Task: estimate the r²SCAN-L result for Ti3AlN (No. 221) (+2.4% uniaxial strain along [001]).
Answer: volume 14.0 A^3/atom

Task: estimate the HSE06 result for Sr4CmTi5O15 (No. 12).
Answer: computed band gap 0.00 eV